[r²SCAN] In5Pt2Y4 [P2/m]: occupation n_5p per In atom = 2.2, indium 5p band centre (filled states only, Fermi level at zero) = -2.42 eV